[r2SCAN+rVV10] Cd (10-10)/monolayer arsenene: vacuum level with the sheet relative to that without it = 0.064 eV